1. RbMnScSe3 (Cmcm, orthorhombic): r²SCAN+rVV10 shifted to the HSE06 gap real part of the refractive index for E ∥ a at 589 nm 2.75, n_b(589 nm) 2.39, n_c(589 nm) 2.81
2. C12H12AgN3O3S (P-1): r²SCAN+rVV10 shifted to the HSE06 gap index of refraction at 589 nm along a principal axis tilted 41° from b 1.75, n (λ = 589 nm, E at 35° to a) 1.84, refractive index n for 589 nm light polarised at 45° to the c axis 1.91
3. NiOsF6 (R-3, rhombohedral): r²SCAN+U shifted to the HSE06 gap real part of the refractive index at 589 nm with the electric field perpendicular to c 1.72, n_c(589 nm) 1.75
4. GaVF4 (C2/c, monoclinic): r²SCAN+U shifted to the HSE06 gap refractive index n for 589 nm light polarised at 41° to the c axis 1.88, n_b(589 nm) 1.93, n (λ = 589 nm, E at 25° to a) 2.00
5. Cs2Co2PdSe4 (Fmmm, orthorhombic): r²SCAN+rVV10 shifted to the HSE06 gap real part of the refractive index for E ∥ a at 589 nm 3.49, n_b(589 nm) 4.35, n_c(589 nm) 2.86
6. C14H14N4O4Zn (Cc): r²SCAN+rVV10 shifted to the HSE06 gap n_b(589 nm) 1.69, n (λ = 589 nm, E at 23° to a) 1.73, refractive index n for 589 nm light polarised at 52° to the c axis 1.81
7. TlPbUCl6 (P-31c, trigonal): r²SCAN+U shifted to the HSE06 gap real part of the refractive index at 589 nm with the electric field perpendicular to c 1.93, n_c(589 nm) 1.87
8. CuHgSCl (Pbam, orthorhombic): r²SCAN+rVV10 shifted to the HSE06 gap real part of the refractive index for E ∥ a at 589 nm 2.94, n_b(589 nm) 2.70, n_c(589 nm) 2.40
9. C9H11Cl3N6Pt (P2_1/m, monoclinic): r²SCAN+rVV10 shifted to the HSE06 gap n_b(589 nm) 1.82, refractive index n for 589 nm light polarised at 13° to the c axis 1.85, n (λ = 589 nm, E at 18° to a) 1.95
10. BiBr2Cl (C2/m, monoclinic): r²SCAN shifted to the HSE06 gap with spin–orbit coupling refractive index n for 589 nm light polarised at 43° to the c axis 2.38, n_b(589 nm) 2.45, n (λ = 589 nm, E at 23° to a) 2.61
11. Ba2MnO4 (Pnma, orthorhombic): r²SCAN+U shifted to the HSE06 gap real part of the refractive index for E ∥ a at 589 nm 2.12, n_b(589 nm) 2.09, n_c(589 nm) 2.00
12. C28H28CuN2O8 (P-1, triclinic): r²SCAN+rVV10 shifted to the HSE06 gap index of refraction at 589 nm along a principal axis tilted 28° from b 1.64, n (λ = 589 nm, E at 11° to a) 1.76, refractive index n for 589 nm light polarised at 37° to the c axis 1.88